Calculated properties

Crystal  Space group  Case  Theory  Remark  Result
B3 AlAs  -  arsenic-on-aluminum antisite defect, in the growth that favours it most  r2SCAN with HSE06 band edges  -  formation energy with Fermi level at valence band top (charge +2) -0.20 eV; formation energy with Fermi level at valence band top (charge +1) 0.35 eV; formation energy with Fermi level at valence band top (charge 0) 1.43 eV; formation energy with Fermi level at valence band top (charge -1) 3.68 eV; formation energy with Fermi level at valence band top (charge -2) 6.00 eV
C8H14CaN4O8S2  P-1, No. 2  -  r2SCAN+rVV10  -  energy above hull 95 meV/atom; cohesive energy 4.68 eV/atom; density 1.86 g/cm³
Ca6Cu2Sn7  C2/m, No. 12  -  r2SCAN meta-GGA  -  rms displacement at 298 K (Sn, a) 0.103 Å; rms displacement at 298 K (Sn, b) 0.105 Å; rms displacement at 298 K (Sn, c) 0.099 Å
CaO5Sc2Sr  Pnma, No. 62  -  r2SCAN meta-GGA  -  computed least direct gap 3.57 eV
In3La2Rh4  Cmce, No. 64  -  r2SCAN meta-GGA  -  states at the Fermi level 0.42 per eV per atom
Cl6Fr2HgPd  I4/mmm, No. 139  -  r2SCAN+rVV10  -  computed band gap 1.2 eV
Ba2Bi2OSr2(001) surface  I4/mmm, No. 139  terminated by Ba over Bi  r2SCAN+rVV10  -  outer atoms move out from slab middle (Ba) -0.07 Å
Zr2Al2O7 glass  -  lead substitutional on aluminum, mean over sites  HSE06 hybrid DFT  this method missed its lab check; a learned potential made the glass  vertical level above valence band (charge -1 to 0) 0.62 eV; vertical level below conduction band (charge -1 to 0) 4.65 eV